First-principles data

## orthorhombic SnZrSeS2 (Pnma)
r2SCAN+rVV10 results
unit cell volume: 497.0 Å³
number of formula units Z: 4

## SnSi3O8 (C2)
PBE results
cell volume: 384.8 Å³
number of formula units Z: 2

## hexagonal Zn2PH (P-6m2)
SevenNet-l3i5 (machine-learned potential) results
volume of the unit cell: 66.90 Å³
number of formula units Z: 1

## rhombohedral rubidium lead bromide (R-3c)
mBEEF results
unit cell volume (hexagonal axes, 30 atoms): 1196 Å³